Simulation summary

| crystal | space group | functional | remark | result |
|---|---|---|---|---|
| GeSb2S4 | I-4m2 | AM05 | - | unit-cell volume 315.4 Å³; number of formula units Z 2 |
| In2Al3BiSb4 | R3m, rhombohedral | HSE06+D3 | - | volume of the unit cell (hexagonal axes, Z = 3) 918.6 Å³ |
| KPtS6I | P312, trigonal | PET-MAD-S 1.6 (machine-learned potential) | - | volume of the unit cell 252.5 Å³; number of formula units Z 1; volume per atom 28.06 Å³ |
| L12 PdCu3 | - | RPBE | - | unit cell volume (Z = 1) 53.05 Å³ |
| NiAuPb2 | P-3m1, trigonal | GGA-PBEsol | - | unit cell volume 85.42 Å³; number of atoms in the cell 4 |
| SrLaNb2O3N3 | P1, triclinic | HSE | - | cell volume V 265.4 Å³; number of formula units Z 2 |
| Mg2AuAg | Fm-3m, cubic | PET-OMAD-S (machine-learned potential) | - | volume of the unit cell 277.8 Å³; number of formula units Z 4 |
| chalcopyrite BeSiAs2 | - | SevenNet-l3i5 (machine-learned potential) | - | volume of the unit cell 309.6 Å³; number of formula units Z 4 |
| SrAu5Al2As | I4mm, tetragonal | r²SCAN | - | conventional cell volume (Z = 2) 351.9 Å³ |
| CoNiZnSn | P4mm, tetragonal | GGA-PBE | - | cell volume V 55.56 Å³; number of formula units Z 1 |
| shandite-type Pd3Pb2Se2 | - | r2SCAN+rVV10 | - | unit cell volume (hexagonal axes, Z = 3) 445.8 Å³ |
| LuAg3Br6 | C2/c, monoclinic | r2SCAN+rVV10 | - | volume of the conventional unit cell 1130 Å³; number of atoms in the cell 40 |
| α-titanium | P63/mmc, hexagonal | MEAM (force field) | - | unit-cell volume (2 atoms) 34.70 Å³ |
| NdCrO4Cl | C2/m, monoclinic | r²SCAN | - | unit-cell volume 486.9 Å³; number of atoms in the cell 28 |
| Sc2GaAlO6 | R3, rhombohedral | LAK | - | unit cell volume (hexagonal axes) 317.8 Å³; number of formula units Z 3 |
| boron monoselenide (BSe) | R-3m, rhombohedral | r2SCAN+D4 | - | volume of the unit cell (hexagonal axes) 195.7 Å³; number of formula units Z 6 |
| BiSnPS6 | R3, rhombohedral | rev-vdW-DF2 | - | conventional cell volume (hexagonal axes) 590.9 Å³; number of formula units Z 3 |
| NiUSe3 | Pnma, orthorhombic | r²SCAN | - | unit cell volume (Z = 4) 427.4 Å³ |
| Ni3Cu4 | R3m, rhombohedral | r²SCAN | doubtful | unit-cell volume (hexagonal axes) 231.0 Å³; number of atoms in the cell 21 |
| IrNi2Ge4 | R-3m, rhombohedral | PET-OMat-S (machine-learned potential) | - | unit-cell volume (hexagonal axes) 325.6 Å³; number of atoms in the cell 21 |
| dipotassium cyanamide (K2CN2) | C2/m, monoclinic | r2SCAN+rVV10 | - | cell volume V (10 atoms) 175.2 Å³; volume per atom 17.52 Å³ |
| Hf2TiCrN4 | Imma, orthorhombic | SevenNet-l3i5 (machine-learned potential) | - | unit cell volume 340.2 Å³; number of atoms in the cell 32 |
| EuIrGe3 | I4mm, tetragonal | vdW-DF2 | - | conventional cell volume 224.8 Å³; number of formula units Z 2; volume per atom 22.48 Å³ |
| YAu3S3 | P63/mmc, hexagonal | r2SCAN+rVV10 | - | cell volume V 323.5 Å³; number of atoms in the cell 14; volume per atom 23.11 Å³ |